Computed values

VLi2PN4 [I-4] | HSE | calculated smallest valence-to-conduction band separation at the same k-point: 3.24 eV | calculated energy gap including spin-orbit interaction: 2.94 eV
RbBa2P5O15 [Pc], on the r2SCAN structure | G0W0 from PBE | calculated smallest valence-to-conduction band separation at the same k-point: 8.53 eV
Na2CeNpS4 [P2/m] | HSE | calculated smallest valence-to-conduction band separation at the same k-point: 2.09 eV
Na2MgZrS4 [P2/m] | HSE | calculated smallest valence-to-conduction band separation at the same k-point: 1.98 eV
RaCo2F6 [P-31m] | HSE | calculated smallest valence-to-conduction band separation at the same k-point: 4.99 eV | calculated energy gap including spin-orbit interaction: 4.84 eV
RbC4N5 [P21/c] | HSE | calculated smallest valence-to-conduction band separation at the same k-point: 4.99 eV | calculated energy gap including spin-orbit interaction: 4.99 eV
TeSe2 [C2] | HSE | calculated smallest valence-to-conduction band separation at the same k-point: 1.25 eV | calculated energy gap including spin-orbit interaction: 1.08 eV
PaGaTlCl6 [P-31c] | HSE | calculated smallest valence-to-conduction band separation at the same k-point: 3.39 eV
MnLa3S6 [Cmc21] | HSE | calculated smallest valence-to-conduction band separation at the same k-point: 0.66 eV
calcium diphosphate (Ca2P2O7) [P21/c] | HSE | calculated smallest valence-to-conduction band separation at the same k-point: 7.45 eV | calculated energy gap including spin-orbit interaction: 7.45 eV [expt.: Ca2P2O7 (phase not stated): optical gap = 8.3 eV]
MnAs4S7 [C2/m] | HSE | calculated smallest valence-to-conduction band separation at the same k-point: 1.11 eV
zirconium germanate (ZrGeO4) [F-43m] | HSE | calculated smallest valence-to-conduction band separation at the same k-point: 6.32 eV